Calculated properties

At the DFT (r2SCAN) level, Ir3MoHf4 [I4/mmm, no. 139] shows a Fermi-level DOS including spin-orbit effects of 0.35 per eV per atom.
At the DFT (r2SCAN) level, Sb-121 Mossbauer data on IrSrSb [Pnma, no. 62] shows a Sb isomer shift relative to InSb of 1.65 mm/s, an e²qQ for Sb of -3.21 mm/s, a principal component of the electric field gradient at the antimony site of 7.32 ×10²¹ V/m² and an asymmetry parameter η of the Sb EFG tensor of 0.21.
According to DFT (r2SCAN), Ti2In2MnS6 [C2/m, no. 12] has a volume of 21.6 Å³ per atom.
According to r2SCAN with HSE06 band edges, O vacancy in LiNbO3-type ZnGeO3 [R3c] (remark: further charges may be stable) has a ZPL energy for hole capture by the 0 charge state of 2.61 eV, a Franck–Condon relaxation energy on hole trapping by the 0 charge state of 1.29 eV, a mean energy of the phonons coupled to hole capture by a centre of charge 0 of 42 meV, a S (Huang–Rhys, lower bound) for h⁺ capture at q = 0 of 30.6, a classical barrier height E_b for nonradiative h⁺ capture at q = 0 of 0.34 eV and an E_em (radiative h⁺ capture, initial charge 0) of 1.32 eV.